DFT results

| compound | space group | system | functional | remark | highest-frequency Γ mode without LO–TO splitting [cm-1] |
|---|---|---|---|---|---|
| tetragonal As1 La2 Te1 | No. 123 | constrained to the La2AsSe lattice | DFT (r2SCAN) | without LO-TO splitting | 204 |